HfTi2SnS8 (space group P3m1) was studied in r2SCAN+rVV10, where its volume of the unit cell (Z = 1) equals 256.0 Å³ and its volume per atom equals 21.33 Å³. Within r2SCAN meta-GGA, Er2Al3Si2 (space group C2/m) is found to have a volume of the unit cell (14 atoms) of 258.7 Å³ and a volume per atom of 18.48 Å³. Within TPSS, TiRuNiAl (space group P4mm) is found to have a volume of the unit cell (4 atoms) of 53.22 Å³. AlCl3 (aluminum chloride) (space group C2/m) was studied in r2SCAN+D3(BJ), where its volume of the unit cell equals 354.8 Å³ and its number of formula units Z equals 4. Within MEAM (force field), Co3Ni (space group R-3m) is found to have a volume of the unit cell (hexagonal axes, 12 atoms) of 132.2 Å³. ZrTiN (space group Pmn21) was studied in r2SCAN meta-GGA, where its volume of the unit cell (6 atoms) equals 85.46 Å³. rutile germanium dioxide (space group P42/mnm) was studied in DFT (PBEsol), where its volume of the unit cell (6 atoms) equals 56.43 Å³. Within r2SCAN meta-GGA, NdBC (space group P212121) is found to have a volume of the unit cell (60 atoms) of 881.4 Å³. Within PET-OMat-S (machine-learned potential), ZrNbGaC (space group P-6m2) is found to have a volume of the unit cell of 126.7 Å³ and a number of formula units Z of 2. Cu3Zn2O5 (space group P-1) was studied in r2SCAN meta-GGA, where its volume of the unit cell (20 atoms) equals 226.4 Å³. Within MACE-MPA-0 (machine-learned potential), zinc-blende tin carbide is found to have a volume of the unit cell (8 atoms) of 128.5 Å³. As4SOSe4 (space group Cm) was studied in DFT-LDA, where its volume of the unit cell equals 414.4 Å³, its number of formula units Z equals 2 and its volume per atom equals 20.72 Å³. Within r2SCAN+U, Fe19Si12O48 (space group P-1) is found to have a volume of the unit cell (Z = 1) of 870.6 Å³. Ba2NiO4 (space group Pmn21) was studied in r2SCAN+U, where its volume of the unit cell equals 462.6 Å³ and its number of atoms in the cell equals 28. luzonite-type In0.75Ga0.25As (space group P-43m) was studied in PET-MAD-S 1.6+D3(BJ) (machine-learned potential), where its volume of the unit cell equals 212.4 Å³ and its number of atoms in the cell equals 8. Within WC, vacancy-ordered double perovskite rubidium hexabromotellurate (space group Fm-3m) is found to have a volume of the unit cell of 1240 Å³, a number of atoms in the cell of 36 and a volume per atom of 34.43 Å³.